Q: What does LDA give for Bi1 Cd1 P1 Si1 in No. 24?
A: The cell volume (16 atoms) is 408.6 Å³ and the volume per atom is 25.54 Å³.

Task: estimate the r²SCAN result for Lu1 Pb3 in No. 139.
Answer: cell volume 677.0 Å³ and number of formula units Z 6

Q: What does r²SCAN+rVV10 give for alpha-PbO2-type SnO2?
A: The cell volume is 141.3 Å³ and the number of atoms in the cell is 12.

Task: estimate the PBEsol result for Cd1 Co1 Fe1 in No. 156.
Answer: cell volume (6 atoms) 80.95 Å³ and volume per atom 13.49 Å³

Task: estimate the r²SCAN result for N2 Nb1 V1 in No. 187.
Answer: cell volume 38.46 Å³ and number of formula units Z 1

Task: estimate the PBEsol+D3(BJ) result for B1 F1 S1 in No. 38.
Answer: cell volume (Z = 2) 99.98 Å³

Task: estimate the r²SCAN result for Al1 Ni7 P2 Sb2 in No. 139.
Answer: cell volume 346.1 Å³ and number of formula units Z 2

Q: What does MS1 give for Ga1 Ge1 La2 Si2 in No. 187?
A: The cell volume (6 atoms) is 134.5 Å³.

Q: What does HSE06 give for Br5 Nb1 in No. 2?
A: The cell volume (Z = 2) is 478.0 Å³.

Task: estimate the r²SCAN result for H12 Li1 Mg3 Mn2 in No. 115.
Answer: cell volume 137.9 Å³, number of formula units Z 1 and volume per atom 7.660 Å³

Task: estimate the r²SCAN result for C4 Pt1 Sr1 in No. 191.
Answer: cell volume (12 atoms) 183.0 Å³

Q: What does HSE06 give for NaLiTa2S4 in P-3m1?
A: The cell volume (8 atoms) is 132.0 Å³.

Q: What does WC give for body-centered cubic Ag?
A: The cell volume (2 atoms) is 33.76 Å³.

Task: estimate the r²SCAN result for Lu2 O6 Ru1 in No. 61.
Answer: cell volume (72 atoms) 879.1 Å³ and volume per atom 12.21 Å³

Task: estimate the r²SCAN+rVV10 result for C2 Ta1 V1 in No. 123.
Answer: cell volume 40.49 Å³ and number of atoms in the cell 4

Task: estimate the r²SCAN result for MgBe2Sb2 in P-3m1.
Answer: cell volume (5 atoms) 101.2 Å³ and volume per atom 20.25 Å³

Q: What does HSEsol give for Ge1 Se3 Tl2 in No. 2?
A: The cell volume is 346.7 Å³, the number of formula units Z is 2 and the volume per atom is 28.89 Å³.

Task: estimate the SevenNet-l3i5 (machine-learned potential) result for Fe1 Mn1 O6 Sr2 in No. 123.
Answer: cell volume 119.1 Å³ and number of formula units Z 1

Task: estimate the r²SCAN+rVV10 result for C4 O3 Sb2 in No. 147.
Answer: cell volume 294.3 Å³ and number of formula units Z 2

Task: estimate the HSE06 result for Hf1 Se4 in No. 124.
Answer: cell volume (10 atoms) 246.0 Å³ and volume per atom 24.60 Å³

Task: estimate the r²SCAN+rVV10 result for H1 Na1 Se2 V2 in No. 38.
Answer: cell volume (12 atoms) 213.0 Å³

Task: estimate the r²SCAN result for ZrGa in Cmcm.
Answer: cell volume 154.0 Å³, number of atoms in the cell 8 and volume per atom 19.25 Å³

Task: estimate the PET-OMat-S (machine-learned potential) result for CaCoS2O8 in C2/m.
Answer: cell volume 309.8 Å³ and number of atoms in the cell 24

Task: estimate the SevenNet-0 (machine-learned potential) result for Ga1 In1 O3 in No. 167.
Answer: cell volume (hexagonal axes, 30 atoms) 338.4 Å³

Task: estimate the r²SCAN result for O6 Ti1 V2 in No. 136.
Answer: cell volume 179.6 Å³ and number of atoms in the cell 18

Task: estimate the r²SCAN result for shandite-type Ni3In2Se2.
Answer: cell volume (hexagonal axes) 360.1 Å³ and number of atoms in the cell 21

Q: What does LDA give for Ca1 F2 in No. 189?
A: The cell volume (9 atoms) is 102.3 Å³.

Q: What does r²SCANh give for B3 C3 Sc1 in No. 189?
A: The cell volume is 71.68 Å³ and the number of formula units Z is 1.

Q: What does r²SCAN+U give for Np1 O6 Sr2 Zr1 in No. 12?
A: The cell volume (Z = 2) is 299.6 Å³.

Task: estimate the MACE-MPA-0+D3(BJ) (machine-learned potential) result for Hg5 S3 Se2 in No. 160.
Answer: cell volume (hexagonal axes) 824.0 Å³ and number of formula units Z 3

Task: estimate the BLYP result for I4 K2 Pb1 in No. 12.
Answer: cell volume (Z = 2) 704.3 Å³ and volume per atom 50.30 Å³

Task: estimate the PBE+U result for Ca2 Cr1 Ga1 O5 in No. 46.
Answer: cell volume 451.4 Å³, number of atoms in the cell 36 and volume per atom 12.54 Å³